First-principles data

We ran PBEsol+DMFT on Ga2ZnPd2Sc [P-3m1, No. 164] and found that its electronic specific heat coefficient is 6.444 mJ/(mol K²).
When CuRu4Zr5 [P4/mmm, No. 123] is calculated with r2SCAN meta-GGA, the E_hull is 16 meV/atom, the crystal binding energy relative to isolated atoms is 6.35 eV per atom, the DOS at EF is 0.41 per eV per atom, the Sommerfeld parameter γ from the bare DOS at EF is 9.7 mJ/(mol K²) and the ρ_calc is 8.86 g/cm3.
When Al2Au6Mn [C2/m, No. 12] is calculated with r2SCAN meta-GGA, the E_hull is 4 meV/atom, the crystal binding energy relative to isolated atoms is 3.75 eV per atom, the DOS at EF is 0.25 per eV per atom, the Sommerfeld parameter γ from the bare DOS at EF is 5.31 mJ/(mol K²), the ρ_calc is 14.38 g/cm3 and the formation energy per atom including spin-orbit coupling is -0.328 eV per atom.
We ran PBEsol+DMFT on FeCrV4 [P4/mmm, No. 123] (under biaxial strain of +1% in the (001) plane) and found that its electronic specific heat coefficient is 11.490 mJ/(mol K²).
When Zn2MgCuS4 [I-42m, No. 121] is calculated with r2SCAN meta-GGA, the E_hull is 91 meV/atom, the crystal binding energy relative to isolated atoms is 3.44 eV per atom, the DOS at EF is 0.64 per eV per atom, the Sommerfeld parameter γ from the bare DOS at EF is 12.00 mJ/(mol K²) and the ρ_calc is 3.63 g/cm3.
When VZnEu2O2Se2 [P3m1, No. 156] is calculated with r2SCAN meta-GGA, the E_hull is 238 meV/atom, the crystal binding energy relative to isolated atoms is 4.66 eV per atom, the DOS at EF is 0.37 per eV per atom, the Sommerfeld parameter γ from the bare DOS at EF is 6.96 mJ/(mol K²) and the ρ_calc is 6.33 g/cm3.
We ran r2SCAN meta-GGA on InAg2Mg [Fm-3m, No. 225] and found that its constant-volume heat capacity at 50 K is 48.4 J/(mol K), its constant-volume heat capacity at 100 K is 77.6 J/(mol K), its constant-volume heat capacity at 200 K is 92.8 J/(mol K), its constant-volume heat capacity at 298 K is 96.4 J/(mol K), its constant-volume heat capacity at 600 K is 98.8 J/(mol K) and its constant-volume heat capacity at 1000 K is 99.6 J/(mol K).
When Al7Au3Ho [R-3c, No. 167] is calculated with r2SCAN meta-GGA (remark: 4f levels left out), the E_hull is 0.0 meV/atom, the DOS at EF is 0.18 per eV per atom, the Sommerfeld parameter γ from the bare DOS at EF is 4.6 mJ/(mol K²), the ρ_calc is 8.03 g/cm3 and the formation energy per atom including spin-orbit coupling is -0.562 eV per atom.
We ran r2SCAN meta-GGA on CuSbO3F [P-1] and found that its constant-volume heat capacity at 50 K is 18.6 J/(mol K), its constant-volume heat capacity at 100 K is 49.8 J/(mol K), its constant-volume heat capacity at 200 K is 92.4 J/(mol K), its constant-volume heat capacity at 298 K is 115.2 J/(mol K), its constant-volume heat capacity at 600 K is 138.6 J/(mol K) and its constant-volume heat capacity at 1000 K is 145.2 J/(mol K).
When SrAg3As2 [C2/m] is calculated with r2SCAN meta-GGA, the E_hull is 29 meV/atom, the crystal binding energy relative to isolated atoms is 3.14 eV per atom, the DOS at EF is 0.22 per eV per atom, the Sommerfeld parameter γ from the bare DOS at EF is 3.18 mJ/(mol K²) and the ρ_calc is 7.22 g/cm3.
We ran PBEsol+DMFT on Cu6WTi2 [P6/mmm, No. 191] (under an applied pressure of 4.5 GPa) and found that its electronic specific heat coefficient is 8.676 mJ/(mol K²).
We ran r2SCAN meta-GGA on PtPdTi [Pnma, No. 62] and found that its E_hull is 20 meV/atom, its crystal binding energy relative to isolated atoms is 5.66 eV per atom, its DOS at EF is 0.56 per eV per atom, its Sommerfeld parameter γ from the bare DOS at EF is 3.96 mJ/(mol K²), its ρ_calc is 12.73 g/cm3 and its formation energy per atom including spin-orbit coupling is -0.827 eV per atom.
When ZnNi5Sc4 [P4/mmm, No. 123] is calculated with r2SCAN meta-GGA, the E_hull is 65 meV/atom, the crystal binding energy relative to isolated atoms is 4.51 eV per atom, the DOS at EF is 0.56 per eV per atom, the Sommerfeld parameter γ from the bare DOS at EF is 13.1 mJ/(mol K²) and the ρ_calc is 6.06 g/cm3.
We ran r2SCAN meta-GGA on RuTa8 [I4/mmm, No. 139] and found that its E_hull is 8 meV/atom, its crystal binding energy relative to isolated atoms is 7.92 eV per atom, its DOS at EF is 0.93 per eV per atom, its Sommerfeld parameter γ from the bare DOS at EF is 19.62 mJ/(mol K²), its ρ_calc is 16.38 g/cm3 and its formation energy per atom including spin-orbit coupling is -0.152 eV per atom.
We ran PBEsol+DMFT on Heusler GaRu2V and found that its electronic specific heat coefficient is 2.084 mJ/(mol K²).
We ran r2SCAN meta-GGA on Ti6CTe [R-3m, No. 166] and found that its E_hull is 90 meV/atom, its crystal binding energy relative to isolated atoms is 5.16 eV per atom, its DOS at EF is 0.65 per eV per atom, its Sommerfeld parameter γ from the bare DOS at EF is 12.32 mJ/(mol K²), its ρ_calc is 5.41 g/cm3 and its formation energy per atom including spin-orbit coupling is -0.410 eV per atom.